Calculated properties

At the r²SCAN level, SrCa2Zn2 in Cmmm shows a total spin moment per formula unit of 0.00 μB.